compound & space group & functional & remark & magnetic moment [Bohr magnetons per atom] \\
\hline
Fe$_{4}$Ir$_{2}$GaSi & P$\bar{4}$m2 & r2SCAN meta-GGA & - & 1.36 \\
Mg$_{9}$Hg$_{8}$Br$_{18}$ & P$\bar{3}$1m & r2SCAN meta-GGA & - & 0.00 \\
Y5Fe2 & C2/c & r2SCAN meta-GGA & - & 0.00 \\
V$_{2}$Pd$_{8}$Au & C2/m & r2SCAN meta-GGA & - & 0.00 \\
ZnMo2O4 & Fd-3m & r²SCAN+U & - & 0.00 \\
Mn$_{3}$Zn$_{7}$ & C2/m & r2SCAN meta-GGA & - & 1.06 \\
Ba$_{3}$CuRu$_{2}$O$_{9}$ & C2/m & r2SCAN meta-GGA & - & 0.00 \\
LiThBiTe & P$\bar{3}$m1 & r²SCAN+D4 & - & 0.00 \\
CoPd2Ag & P4/mmm & r2SCAN meta-GGA & - & 0.00 \\
GdCu2Sn2 & P4/nmm & r2SCAN meta-GGA & - & 0.00 \\
Mn4PdAl5 & P4/mmm & GGA-PBEsol & - & 0.86 \\
KRhF$_{6}$ & R$\bar{3}$m & r2SCAN meta-GGA & - & 0.25 \\
Mn4AuSiC2 & P-6m2 & r2SCAN meta-GGA & - & 0.00 \\
ZrNbO$_{4}$ & P2$_{1}$/c & r2SCAN meta-GGA & - & 0.00 \\
Nb$_{5}$Cr$_{4}$Fe & P4/mmm & r2SCAN meta-GGA & - & 0.20 \\
Tl$_{3}$Np$_{2}$VSe$_{6}$ & C2/m & r²SCAN+rVV10 & - & 0.83 \\
MoVSe$_{2}$Te$_{2}$ & Pm & r²SCAN+rVV10 & - & 0.14 \\
K2MgPuSe4 & P2/m & r²SCAN+rVV10 & - & 0.00 \\
Sb$_{4}$PTe$_{7}$ & P$\bar{3}$m1 & rev-vdW-DF2 & - & 0.00 \\
FePaGe2O8 & I-4m2 & r²SCAN+U & - & 0.00 \\
Ca$_{2}$MnS$_{3}$ & P$\bar{3}$m1 & LDA+U & not the ground state & 0.83 \\
Ti$_{5}$Ru$_{4}$Ir & P4/mmm & r2SCAN meta-GGA & - & 0.02 \\
Mg$_{3}$MnO$_{4}$ & Cmmm & r²SCAN+U & - & 0.00 \\
K$_{3}$Y$_{3}$NpSe$_{8}$ & R$\bar{3}$m & r²SCAN+rVV10 & - & 0.00 \\
C$_{18}$H$_{12}$FeN$_{5}$O$_{3}$ & P2$_{1}$ & r²SCAN+rVV10 & - & 0.03 \\
Cr$_{2}$SnGe & I4/mmm & r2SCAN meta-GGA & - & 0.00 \\
Ta$_{2}$Mn & I4/mcm & r2SCAN meta-GGA & - & 0.46 \\
TiVO4 & Pmn21 & r²SCAN+U & - & 0.17 \\
americium(II) iodide (AmI$_{2}$) & P2$_{1}$/c & GGA-PBEsol & - & 2.33 \\
HfNTe & P4/nmm & revTPSS & - & 0.00 \\
LuAuS$_{2}$ & R$\bar{3}$m & HSE06 hybrid DFT & - & 0.00 \\
Cr2Cu5Ni & I4/mmm & GGA-PBEsol & - & 1.06 \\